Calculated properties

Crystal & Symmetry & System & Theory & Remark & Theoretical band gap [eV] \\
\hline
SnCl3Br & Pmn21 & - & r2SCAN & - & 3.62 \\
AgInCr$_{2}$O$_{8}$·2H$_{2}$O & P$\bar{1}$ & - & HSE06 & - & 2.77 \\
PdPtB & P2/m & - & r2SCAN & - & 0.00 \\
Al5 Co4 Pt1 & P4/mmm & shear strain of +1.12% between the [110] and [001] directions & TASK & - & 0.00 \\
Cu1 Fr1 S4 Sm2 & Cmcm & - & HSE06 & 4f levels left out & 1.80 \\
B2 F8 Mg1 & P4/nnc & - & HSE06 & - & 10.43 \\
Sr2HgP2 & Cmc21 & - & HSE06 & - & 1.07 \\
ZrHf2S2Se4 & P3m1 & on the lattice of ZrPt2S2Se4 & rVV10 & - & 0.00 \\
Ba1 In3 Rh2 & Cmcm & - & r2SCAN & - & 0.00 \\
O4 Rb2 Se1 & Pnma & - & HSE06 & - & 5.97 \\
Tb6FeBi2 & P-62m & - & r2SCAN+rVV10 & 4f levels left out & 0.00 \\
As2 Pd8 Sn1 & C2/m & - & r2SCAN & - & 0.00 \\
N1 Sc1 Sn1 Ti1 & P6$_{3}$mc & - & HSE06 & - & 0.00 \\
Ba2 Cl8 Mn1 Tl1 & P$\bar{1}$ & - & HSE06 & - & 1.82 \\
Sr4Ag2Au5 & P2/m & - & r2SCAN & - & 0.00 \\
Au4 Cu3 Ti1 & Pmma & - & r2SCAN & - & 0.00 \\
Au2 Sc1 Sn1 & Cmcm & - & r2SCAN & - & 0.00 \\
Au1 C4 P3 & Ima2 & - & rev-vdW-DF2 & - & 0.00 \\
tetragonal ZrOS & - & - & G0W0 with spin-orbit coupling & - & 1.80 \\
Cd1 Mg5 O8 Zn2 & P4/mmm & under an applied pressure of 5 GPa & LMBJ & - & 2.95 \\
NaBeAs & P63/mmc & - & r2SCAN+D4 & - & 1.68 \\
Ce1 Cl6 K1 Rb1 & P$\bar{3}$1c & - & HSE06 & - & 3.26 \\
S4 Se2 Ti1 Zr1 & Pm & - & rVV10 & - & 0.34 \\
Lu1 O6 Sr2 W1 & C2/m & - & HSE06 & - & 1.22 \\